{"formula": "ZrPtGe2", "sg": "Pmn21", "xc": "PBEsol", "unit-cell volume (Z = 2) [Å³]": 138.9}
{"formula": "ZrV2Ga4", "sg": "I4/mmm", "xc": "PBEsol", "unit-cell volume [Å³]": 209.8, "number of formula units Z": 2}
{"formula": "KLi3Eu2P3", "sg": "P-6m2", "xc": "r2SCAN", "unit-cell volume [Å³]": 197.8, "number of formula units Z": 1}
{"formula": "ScIn2AlN4", "sg": "Fmmm", "xc": "r²SCAN+D3(BJ)-ATM", "unit-cell volume [Å³]": 718.3, "number of atoms in the cell": 64}
{"formula": "TaNiCu4", "sg": "F-43m", "xc": "PBEsol", "unit-cell volume [Å³]": 291.7, "number of atoms in the cell": 24}
{"formula": "Hf3ZrC2N2", "sg": "P4/mmm", "xc": "r2SCAN", "unit-cell volume [Å³]": 97.33, "number of formula units Z": 1}
{"formula": "SrAg2In", "sg": "F-43m", "xc": "rSCAN", "unit-cell volume (16 atoms) [Å³]": 386.6, "volume per atom [Å³]": 24.16}
{"formula": "Cs2NaVI6", "sg": "P-3m1", "xc": "LDA", "unit-cell volume (Z = 1) [Å³]": 374.3}
{"formula": "ordered In0.2Ga0.8As0.8Sb0.2", "sg": "Cm", "xc": "r2SCAN", "unit-cell volume (20 atoms) [Å³]": 500.1}
{"formula": "GdLaO3", "sg": "P6_3/mmc", "xc": "MACE-MPA-0 (machine-learned potential)", "unit-cell volume [Å³]": 176.1, "number of formula units Z": 2}
{"formula": "Cs2PdC2", "sg": "P-3m1", "xc": "r2SCAN", "unit-cell volume (5 atoms) [Å³]": 147.3}
{"formula": "niobium(III) nitride (NbN)", "sg": "Fm-3m", "xc": "PBEsol", "unit-cell volume (8 atoms) [Å³]": 83.94}
{"formula": "OsSb2O7", "sg": "P2_1/c", "xc": "r²SCAN+rVV10", "unit-cell volume [Å³]": 894.4, "number of atoms in the cell": 80, "volume per atom [Å³]": 11.18}
{"formula": "ordered HfSe2I0.5Br1.5", "sg": "P1", "xc": "r²SCAN+D3(BJ)-ATM", "unit-cell volume (10 atoms) [Å³]": 289.2, "volume per atom [Å³]": 28.92}
{"formula": "In4GaAl2P7", "sg": "R3m", "xc": "PBEsol", "unit-cell volume (hexagonal axes, Z = 3) [Å³]": 972.2}
{"formula": "NiAc2O4", "sg": "I4/mmm", "xc": "r²SCAN+U", "unit-cell volume (Z = 2) [Å³]": 204.3}
{"formula": "germanous oxide (GeO)", "sg": "P4/nmm", "xc": "LDA", "unit-cell volume (4 atoms) [Å³]": 52.12}
{"formula": "Rb2AgTaS4", "sg": "Fddd", "xc": "r²SCAN+rVV10", "unit-cell volume [Å³]": 1855, "number of formula units Z": 8, "volume per atom [Å³]": 28.99}
{"formula": "Hg2Cd6ZnTe3Se6", "sg": "Imm2", "xc": "r²SCAN+rVV10", "unit-cell volume [Å³]": 1069, "number of atoms in the cell": 36}
{"formula": "Ba2Ga2AlSi", "sg": "P-4m2", "xc": "MACE-MPA-0 (machine-learned potential)", "unit-cell volume [Å³]": 167.5, "number of formula units Z": 1}
{"formula": "magnesium tetraphosphide (MgP4)", "sg": "P2_1/c", "xc": "PBEsol+D3", "unit-cell volume [Å³]": 190.0, "number of atoms in the cell": 10}
{"formula": "MoSSe", "sg": "P6_3mc", "xc": "PET-MAD-S 1.6+D3(BJ) (machine-learned potential)", "unit-cell volume (6 atoms) [Å³]": 114.9}
{"formula": "Tl4SrPbTi2S8", "sg": "P2", "xc": "r²SCAN+rVV10", "unit-cell volume [Å³]": 422.9, "number of formula units Z": 1}
{"formula": "hafnium(IV) oxide (HfO2)", "sg": "P3_221", "xc": "r2SCAN", "unit-cell volume (9 atoms) [Å³]": 218.8, "volume per atom [Å³]": 24.31}
{"formula": "GdLuS3", "sg": "Cmcm", "xc": "r2SCAN", "unit-cell volume (20 atoms) [Å³]": 445.4, "volume per atom [Å³]": 22.27}
{"formula": "Fe5SbAs3", "sg": "Imm2", "xc": "PET-OMat-S (machine-learned potential)", "unit-cell volume (Z = 2) [Å³]": 262.3}
{"formula": "CaBi2S3O", "sg": "Cm", "xc": "PBEsol", "unit-cell volume [Å³]": 339.2, "number of formula units Z": 2}
{"formula": "RbCu2Br3", "sg": "Cmcm", "xc": "r²SCAN+rVV10", "unit-cell volume [Å³]": 650.2, "number of formula units Z": 4}
{"formula": "calcium dioxide (CaO2)", "sg": "I4/mmm", "xc": "SevenNet-0 (machine-learned potential)", "unit-cell volume [Å³]": 75.06, "number of atoms in the cell": 6}
{"formula": "CoRhAs2", "sg": "Pmn2_1", "xc": "PET-OMat-S (machine-learned potential)", "unit-cell volume [Å³]": 118.6, "number of formula units Z": 2}
{"formula": "PbSn", "sg": "R-3m", "xc": "r2SCAN", "unit-cell volume (hexagonal axes) [Å³]": 176.2, "number of atoms in the cell": 6, "volume per atom [Å³]": 29.37}
{"formula": "skutterudite CeRu4As12", "xc": "r2SCAN", "unit-cell volume (34 atoms) [Å³]": 620.5}